Computed values

NpRh₂Ge₂ (I4/mmm) was studied in DFT (r2SCAN), where its unit cell volume (Z = 2) equals 179.1 Å³.

Within DFT-PBEsol, Hf₄IrNi₂Zn (R3̄m) is found to have a volume of the unit cell (hexagonal axes) of 394.4 Å³, a number of formula units Z of 3 and a volume per atom of 16.43 Å³.

Within SevenNet-l3i5+D3(BJ) (machine-learned potential), CuBiCl₄ (C2/m) is found to have a unit cell volume (12 atoms) of 302.5 Å³ and a volume per atom of 25.21 Å³.

RuPdGe₂ (P4/mmm) was studied in MACE-MPA-0 (machine-learned potential), where its unit cell volume equals 59.22 Å³ and its number of formula units Z equals 1.

Zr₃RhCu₂ (Cmmm) was studied in PET-OMAD-S (machine-learned potential), where its volume of the unit cell (12 atoms) equals 202.7 Å³.

Pb₂NbSnO₆ (P4/mmm) was studied in DFT-PBEsol, where its volume of the unit cell equals 135.5 Å³ and its number of atoms in the cell equals 10.

Within PET-MAD-S 1.6+D3(BJ) (machine-learned potential), ZrSSe (Pmn2₁) is found to have a cell volume of 294.2 Å³ and a number of atoms in the cell of 12.

Within TPSS, KSnSb (P63mc) is found to have a volume of the unit cell of 224.8 Å³, a number of formula units Z of 2 and a volume per atom of 37.47 Å³.

Pb2SSe (P4/mmm) was studied in DFT (r2SCAN), where its unit-cell volume (4 atoms) equals 112.5 Å³ and its volume per atom equals 28.13 Å³.

strontium dihydride (SrH₂) (Fm3̄m) was studied in PBE+U, where its conventional cell volume (12 atoms) equals 202.1 Å³ and its volume per atom equals 16.84 Å³.

Within TM, Cd₂Mg₂S₃Se (Pmm2) is found to have a unit cell volume of 196.1 Å³, a number of formula units Z of 1 and a volume per atom of 24.51 Å³.

Within r2SCAN+rVV10, Tl₂Hg₃Te₄ (C2/c) is found to have a volume of the unit cell of 1159 Å³ and a number of atoms in the cell of 36.

Within GFN1-xTB (tight binding), GeSi10C (P3m1) is found to have a unit cell volume of 243.7 Å³ and a number of formula units Z of 1.

CdBe₃F₈ (C2/m) was studied in DFT-PBEsol, where its cell volume V (Z = 2) equals 219.8 Å³.

Sb2Se2Te (R3m) was studied in PBE+D3(BJ), where its unit cell volume (hexagonal axes) equals 417.7 Å³ and its number of formula units Z equals 3.

Ag5NiSn2 (Pmmn) was studied in PET-OMat-S (machine-learned potential), where its unit-cell volume equals 292.8 Å³ and its number of formula units Z equals 2.

Within DFT (r2SCAN), WC-type ruthenium monoboride is found to have a unit cell volume of 20.10 Å³ and a number of atoms in the cell of 2.

Ta₂Cr (P4/nmm) was studied in hybrid DFT (HSE06), where its unit cell volume (Z = 2) equals 95.34 Å³ and its volume per atom equals 15.89 Å³.

Within MACE-MPA-0 (machine-learned potential), cobaltite (cobalt arsenic sulfide) is found to have a cell volume (12 atoms) of 176.3 Å³.

Sc₃Mg₂Mo₆In₄C₆ (P3̄c1) was studied in DFT (r2SCAN), where its unit cell volume equals 642.6 Å³ and its number of atoms in the cell equals 42.

Within DFT (r2SCAN), K₂AgIrH₆ (P3̄m1) is found to have a conventional cell volume of 151.6 Å³ and a number of atoms in the cell of 10.

Within DFT-PBE, DGG (Dy₃Ga₅O₁₂) (Ia3̄d) is found to have a unit-cell volume of 1912 Å³ and a number of formula units Z of 8.

HgAlSI (P3m1) was studied in BEEF-vdW, where its cell volume V (Z = 1) equals 138.4 Å³ and its volume per atom equals 34.60 Å³.

Within DFT (r2SCAN), Li₂InAlSeS₃ (P1) is found to have a unit cell volume of 176.7 Å³ and a number of formula units Z of 1.